Calculated properties

niobium cobalt phosphide (NbCoP) [Pnma, #62] by PBEsol+DMFT → Sommerfeld coefficient γ 6.819 mJ/(mol K²)
LiSbPo$_2$ [C2/c, #15] by r2SCAN+rVV10 → energy above the hull (EAH) 45 meV/atom, cohesive energy 2.67 eV/atom, electronic DOS g(E$_F$) 0.12 per eV per atom, band value of the electronic specific heat coefficient 1.16 mJ/(mol K²), ρ$_{calc}$ 7.37 g/cc, SOC-corrected formation energy -0.290 eV/atom